First-principles data

compound	symmetry	theory	result
YHfZr2N4	R3m, rhombohedral	DFT (r2SCAN)	mean Bader basin volume (Y) 12.7 Å³; mean Bader basin volume (Hf) 11.1 Å³; mean Bader basin volume (Zr) 11.6 Å³; mean Bader basin volume (N) 13.2 Å³
MgMn3Rh4	Pmmm	DFT (r2SCAN)	mean Bader basin volume (Mg) 4.9 Å³; mean Bader basin volume (Mn) 10.6 Å³; mean Bader basin volume (Rh) 19.0 Å³
Er2Ni2Ga	Immm, orthorhombic	DFT (r2SCAN)	mean Bader basin volume (Er) 16.3 Å³; mean Bader basin volume (Ni) 17.9 Å³; mean Bader basin volume (Ga) 20.0 Å³
CaPt4Zn4	P4_2/nmc, tetragonal	DFT (r2SCAN)	mean Bader basin volume (Ca) 14.2 Å³; mean Bader basin volume (Pt) 21.8 Å³; mean Bader basin volume (Zn) 13.1 Å³
Sr2Au3In2	Cmcm, orthorhombic	DFT (r2SCAN)	mean Bader basin volume (Sr) 19.9 Å³; mean Bader basin volume (Au) 31.4 Å³; mean Bader basin volume (In) 23.5 Å³
Cs4CaCl6	R-3c, rhombohedral	r2SCAN+rVV10	mean Bader basin volume (Cs) 38.1 Å³; mean Bader basin volume (Ca) 13.0 Å³; mean Bader basin volume (Cl) 35.5 Å³
Sc12Fe6Al	Im-3, cubic	DFT (r2SCAN)	mean Bader basin volume (Sc) 14.6 Å³; mean Bader basin volume (Fe) 25.9 Å³; mean Bader basin volume (Al) 42.6 Å³
IrAsTe	P2_1/c, monoclinic	DFT (r2SCAN)	mean Bader basin volume (Ir) 19.6 Å³; mean Bader basin volume (As) 18.3 Å³; mean Bader basin volume (Te) 24.1 Å³
Sc4GeSe3	I4/mmm	DFT (r2SCAN)	mean Bader basin volume (Sc) 11.5 Å³; mean Bader basin volume (Ge) 30.9 Å³; mean Bader basin volume (Se) 29.2 Å³
BaHfPt	P4/nmm	DFT (r2SCAN)	mean Bader basin volume (Ba) 30.9 Å³; mean Bader basin volume (Hf) 16.9 Å³; mean Bader basin volume (Pt) 37.4 Å³
BaNiC2	Amm2, orthorhombic	DFT (r2SCAN)	mean Bader basin volume (Ba) 24.1 Å³; mean Bader basin volume (Ni) 14.3 Å³; mean Bader basin volume (C) 12.3 Å³
SrAg2MnBr8	P2/m, monoclinic	r2SCAN+U+rVV10	mean Bader basin volume (Ag) 18.9 Å³; mean Bader basin volume (Sr) 18.9 Å³; mean Bader basin volume (Mn) 11.5 Å³; mean Bader basin volume (Br) 34.6 Å³
La3Ga3Ge2	Cmcm, orthorhombic	DFT (r2SCAN)	mean Bader basin volume (La) 24.8 Å³; mean Bader basin volume (Ga) 23.9 Å³; mean Bader basin volume (Ge) 26.5 Å³
Yb3Co2H12	P-3m1, trigonal	DFT (r2SCAN)	mean Bader basin volume (Yb) 15.0 Å³; mean Bader basin volume (Co) 10.7 Å³; mean Bader basin volume (H) 6.7 Å³
Sm3GaO6	Cmc2_1, orthorhombic	DFT (r2SCAN)	mean Bader basin volume (Sm) 15.4 Å³; mean Bader basin volume (Ga) 9.4 Å³; mean Bader basin volume (O) 14.5 Å³
Sr2Zn3Si	Fmmm	DFT (r2SCAN)	mean Bader basin volume (Sr) 20.3 Å³; mean Bader basin volume (Zn) 24.9 Å³; mean Bader basin volume (Si) 31.1 Å³